Computed values

When the 57Fe Mössbauer spectrum of NbFeOsAl (F-43m) is calculated with r2SCAN, the Fe isomer shift relative to α-Fe is 0.24 mm/s and the electric quadrupole splitting at the iron nucleus is 0.00 mm/s.
We ran r2SCAN on Fe-57 Moessbauer spectrometry of Co1 Fe1 P2 (#31) and found that its Fe isomer shift relative to α-Fe is 0.22 mm/s, its electric quadrupole splitting at the iron nucleus is 0.32 mm/s, its V$_{zz}$(Fe) is 1.70 ×10²¹ V/m² and its EFG asymmetry parameter η at the Fe site is 0.89.